Computed values

[r²SCAN+U] KBaMnO₄ in No. 62: shortest Mn–O bond length = 1.69 Å, shortest Ba–O bond length = 2.69 Å, shortest K–O bond length = 2.78 Å
[r²SCAN] AgAlSi₃O₈ in No. 2, (101̄) slab: surface energy γ = 1.22 J m⁻²
[HSE06+SOC] MgZnTe₂ in No. 156, hole carriers: Seebeck coefficient at 600 K and a carrier concentration of 1e+18 cm⁻³ = 568 μV K⁻¹, Seebeck coefficient at 600 K and a carrier concentration of 1e+19 cm⁻³ = 374 μV K⁻¹, Seebeck coefficient at 600 K and a carrier concentration of 1e+20 cm⁻³ = 200 μV K⁻¹, Seebeck coefficient at 600 K and a carrier concentration of 1e+21 cm⁻³ = 64 μV K⁻¹
[r²SCAN+SOC] Cu₂In₂SeS₃ in No. 5 (remark: The undoped crystal's own electrons and holes change the coefficient by 10 μV/K or more up to 10¹⁹ per cm³ at 600 K and up to 10²⁰ at 900 K, and the second set's often at heavier doping and lower temperature too. Those values, of which some even have their sign reversed, hang on the gap, and on giving electrons and holes the same relaxation time. r2SCAN usually makes a gap too narrow. HSE06 gives these bands a gap of 1.09 eV): intrinsic σ/τ along the most conductive axis at room temperature = 0.0069 ×10¹⁸ per Ω m s, intrinsic σ/τ along the most conductive axis at 600 K = 0.30 ×10¹⁸ per Ω m s, intrinsic σ/τ along the most conductive axis at 900 K = 1.2 ×10¹⁸ per Ω m s, second-highest principal conductivity over scattering time at room temperature without doping = 0.0068 ×10¹⁸ per Ω m s, second-highest principal conductivity over scattering time at 600 K without doping = 0.30 ×10¹⁸ per Ω m s, second-highest principal conductivity over scattering time at 900 K without doping = 1.2 ×10¹⁸ per Ω m s
[r²SCAN] YCoNi₂Ga₄ in No. 166: ρλ along the worst axis = 35.1 ×10⁻¹⁶ Ω m²
[r²SCAN] Zr2Nb4Ge3C3 in C2/c: calculated bandgap energy = 0.00 eV
[r²SCAN] Hf₄CuSi₃ in No. 25: electron occupation of the 5d subshell per hafnium atom = 3.2, occupied Hf 5d band centre relative to EF = -2.28 eV, electron occupation of the 3d subshell per copper atom = 9.6, occupied Cu 3d band centre relative to EF = -3.75 eV, electron occupation of the 3p subshell per silicon atom = 3.0, occupied Si 3p band centre relative to EF = -3.69 eV
[r²SCAN] V₂Rh₃Pd₃ in No. 47: average volume of vanadium atoms by Bader partitioning = 9.6 Å^3, average volume of rhodium atoms by Bader partitioning = 15.6 Å^3, average volume of palladium atoms by Bader partitioning = 15.3 Å^3
[r²SCAN+rVV10] film of tetragonal TiAlN₂(001) [rock salt (100)] on tetragonal bismuth oxyselenide (103) (remark: this method failed a lab check: work of separation): ideal work of separation = 1.94 J m⁻²
[HSE06] Ga1.5Co0.5O3 in C2/m, random alloy: calculated bandgap energy = 3.08 eV
[HSE06] Ba₂MnTeO₆ in No. 225 (remark: not the ground state): lattice parameter along the a axis = 8.220 Å, crystal density = 6.617 g cm⁻³, mean distance to the closest neighbouring atom = 2.150 Å, minimum distance from Mn to its nearest neighbors = 2.181 Å, longest Mn bond length in the first coordination shell = 2.181 Å; vs expt.: a = 8.19 Å (cubic ordered perovskite)
[r²SCAN] In5SbAs4 in I4/mmm, at 0.5 GPa: relative volume change = -0.772 %